Calculated properties

MVS run on Co2 Hf1 Si2 [#139], +3% uniaxial strain along [110] finished: density of states within about 0.2 eV of the Fermi energy = 0.623 states/eV per atom
DFT-LDA run on Ge1 Rh4 Ti1 Zn2 [#123], +2% biaxial strain in the (001) plane finished: density of states within about 0.2 eV of the Fermi energy = 0.349 states/eV per atom
OFR2 run on Ir1 Pt1 Ti1 [#194] finished: density of states within about 0.2 eV of the Fermi energy = 0.609 states/eV per atom
HSE06 hybrid DFT run on Ag1 Sr2 [#58] finished: density of states within about 0.2 eV of the Fermi energy = 0.639 states/eV per atom, shear modulus (VRH average) = 7.30 GPa, VRH-averaged elastic modulus E = 19.14 GPa, νH = 0.311, polycrystalline longitudinal elastic wave velocity vl = 2.764 km s⁻¹, polycrystalline transverse sound velocity = 1.448 km s⁻¹
HISS run on Co1 Sn4 [#125], -0.5% biaxial strain in the (001) plane finished: density of states within about 0.2 eV of the Fermi energy = 0.283 states/eV per atom, strain energy Es = 0.035 meV/atom, avg. in-plane stress (+ = tension) = -0.637 GPa
DFT (PBEsol) run on Cu7 Li3 [#12] finished: density of states within about 0.2 eV of the Fermi energy = 0.314 states/eV per atom
DFT (PBEsol) run on Mo1 Nb1 W8 [#2], -4.5% biaxial strain in the (001) plane finished: density of states within about 0.2 eV of the Fermi energy = 0.453 states/eV per atom, strain energy Es = 118.1 meV/atom, avg. in-plane stress (+ = tension) = -27.49 GPa
LAK run on Mg4RhPdGe2 [P-6m2] finished: density of states within about 0.2 eV of the Fermi energy = 0.167 states/eV per atom